Simulation summary

According to DFT (r2SCAN), a tetragonal Ga4CoRh3(110) slab in P4/mmm (d_slab = 6.3 Å) has a surface energy per unit area of 1.5 J/m². According to r²SCAN+rVV10, the (10-13) surface of MoAgAsS in P63mc (remark: may be polar) has a surface energy per unit area of 1.4 J/m². According to r²SCAN+rVV10, a tetragonal BeHgTe2(103) slab in I-42d has a surface energy per unit area of 0.5 J/m². According to DFT (r2SCAN), a cubic Fe21Mn2B6(111) slab in Fm-3m has a surface energy per unit area of 2.5 J/m².